- orthorhombic SnIn2TeO8 in Cmmm, at a temperature of 300 K: DFT (r2SCAN) intragranular κ_lat along the a axis (grain size 100 nm) 14 W/(m K), intragrain lattice thermal conductivity along b for a grain size of 100 nm 8.0 W/(m K), grain-interior phonon thermal conductivity parallel to c at 100 nm grain size 15 W/(m K)
- trigonal GaGeO3 in P-31m, at a temperature of 300 K: DFT (r2SCAN) intragranular κ_lat along the a axis (grain size 100 nm) 13 W/(m K), intragrain lattice thermal conductivity along b for a grain size of 100 nm 13 W/(m K), grain-interior phonon thermal conductivity parallel to c at 100 nm grain size 5.3 W/(m K)